Q: What does r2SCAN give for monoclinic Co$_{5}$Si (C2/m)?
A: The elastic stiffness C11 is 326 GPa, the elastic stiffness C12 is 180 GPa, the elastic stiffness C13 is 143 GPa, the elastic stiffness C22 is 268 GPa, the elastic stiffness C23 is 178 GPa and the elastic stiffness C33 is 336 GPa.

Q: What does r2SCAN give for V3W3B4 (Amm2)?
A: The elastic stiffness C11 is 578 GPa, the elastic stiffness C12 is 188 GPa, the elastic stiffness C13 is 187 GPa, the elastic stiffness C22 is 597 GPa, the elastic stiffness C23 is 183 GPa and the elastic stiffness C33 is 572 GPa.

Task: estimate the r2SCAN result for monoclinic Sr$_{3}$Pt$_{2}$O$_{6}$ (C2/c).
Answer: elastic stiffness C44 49.2 GPa, elastic stiffness C55 60.8 GPa, elastic stiffness C66 47.7 GPa, elastic stiffness C15 -13.8 GPa, elastic stiffness C25 -3.3 GPa and elastic stiffness C35 4.4 GPa

Q: What does r2SCAN+rVV10 give for SiTeS (P21/c)?
A: The elastic stiffness C44 is 9.8 GPa, the elastic stiffness C55 is 13.5 GPa, the elastic stiffness C66 is 6.4 GPa, the elastic stiffness C15 is 2.7 GPa, the elastic stiffness C25 is -5.0 GPa and the elastic stiffness C35 is -7.4 GPa.

Task: estimate the r2SCAN+rVV10 result for sylvanite (AgAuTe$_{4}$).
Answer: elastic stiffness C11 64.9 GPa, elastic stiffness C12 27.8 GPa, elastic stiffness C13 24.2 GPa, elastic stiffness C22 44.5 GPa, elastic stiffness C23 18.7 GPa and elastic stiffness C33 87.9 GPa

Task: estimate the r2SCAN+U result for triclinic V$_{2}$OF$_{5}$ (P1).
Answer: elastic stiffness C44 27.2 GPa, elastic stiffness C55 87.6 GPa, elastic stiffness C66 26.1 GPa, elastic stiffness C14 3.3 GPa, elastic stiffness C15 0.5 GPa and elastic stiffness C16 -15.6 GPa

Task: estimate the r2SCAN+U result for triclinic CaSc$_{2}$VO$_{6}$ (P1).
Answer: elastic stiffness C45 -1.9 GPa, elastic stiffness C46 14.8 GPa and elastic stiffness C56 7.6 GPa

Task: estimate the r2SCAN result for monoclinic RbAlBP$_{2}$O$_{8}$(OH) (P2$_{1}$/c).
Answer: elastic stiffness C46 23.6 GPa